compound & space group & functional & unit cell volume (Z = 1) [Å³] & volume per atom [Å³] \\
\hline
KAgF3 (potassium silver trifluoride) & Pm-3m & LDA & 76.68 & 15.34 \\